HSE06 gives Sn8PbGe (space group P4/m) (remark: doubtful: the cell and its end members may not have kept one structure) an E_mix (ref. Sn4Pb and Sn4Ge, both I4/m) of 5.099 meV atom⁻¹.